DFT results

Cl3Rb2Tl (space group Immm, #71); r²SCAN+rVV10; atomic volume: 34 Å^3/atom
YMg2Si2 (space group I4/mmm); r2SCAN meta-GGA; shear modulus: 37.6 GPa; E-modulus: 96.4 GPa; ν: 0.28; D_calc: 3.20 g/cm^3; K: 73.3 GPa; universal anisotropic index: 0.29